Within r²SCAN+rVV10, lanthanum phosphide (100)/zinc gallate (100) is found to have a closest atomic contact across the interface of 2.31 Å and a dipole potential step across the interface of -1.27 eV.
hafnium monosilicide (110)/Ba2ZrO4(001) was studied in r²SCAN+rVV10, where its closest atomic contact across the interface equals 1.97 Å and its dipole potential step across the interface equals 2.79 eV.
Within r²SCAN+rVV10, chromium dioxide (110)/V3B4(001) is found to have a closest atomic contact across the interface of 1.51 Å and a contact potential difference V_CPD of 1.95 eV.
Within r²SCAN+rVV10, MnPd(001)/PrSF(001) is found to have a closest atomic contact across the interface of 2.71 Å.
Within r²SCAN+rVV10, TmAu(110)/strontium molybdate (101) is found to have a closest atomic contact across the interface of 2.12 Å and a dipole potential step across the interface of 1.68 eV.
Within r²SCAN+rVV10, P6/mmm AlB2(10-12) on Fd-3m Si(100) is found to have a closest atomic contact across the interface of 1.99 Å and a dipole potential step across the interface of 0.27 eV.
Within r²SCAN+rVV10, manganese arsenide (10-11)/beryllium sulfide (110) is found to have a closest atomic contact across the interface of 2.39 Å and a dipole potential step across the interface of -0.90 eV.
Within r²SCAN+rVV10, P3121 AlAsO4(01-12) on I-42d SiO2(100), fit 2 is found to have a closest atomic contact across the interface of 1.59 Å.
I4/mmm HfH2(112) on Fm-3m SrPo(100) was studied in r²SCAN+rVV10, where its closest atomic contact across the interface equals 2.62 Å and its dipole potential step across the interface equals 0.67 eV.
P4/nmm ZrS(001) on F-43m GaSb(110) was studied in r²SCAN+rVV10, where its closest atomic contact across the interface equals 2.90 Å and its dipole potential step across the interface equals -1.14 eV.
Within r²SCAN+rVV10, Fm-3m Pd(100) on Pmc21 AlInN2(010) [wurtzite (10-10)] is found to have a closest atomic contact across the interface of 2.06 Å and a dipole potential step across the interface of 0.48 eV.
Within r²SCAN+rVV10, magnesium aluminate (100)/strontium titanate (110), fit 3 is found to have a closest atomic contact across the interface of 1.75 Å.
Within r²SCAN+rVV10, Im-3m Nb(100) on Pmc21 AlGaN2(010) [wurtzite (10-10)] is found to have a closest atomic contact across the interface of 2.16 Å and a dipole potential step across the interface of -0.21 eV.
tantalum(111)/barium hexafluoronickelate(IV) (11-20) was studied in r²SCAN+rVV10, where its closest atomic contact across the interface equals 1.94 Å and its dipole potential step across the interface equals -3.09 eV.
Mn3Ga(001)/cubic zinc sulfide (100) was studied in r²SCAN+rVV10, where its closest atomic contact across the interface equals 2.31 Å and its dipole potential step across the interface equals -2.12 eV.
Within r²SCAN+rVV10, Im-3m Mo(110) on R-3c Al2O3(01-12), fit 2 is found to have a closest atomic contact across the interface of 2.15 Å and a dipole potential step across the interface of 0.996 eV.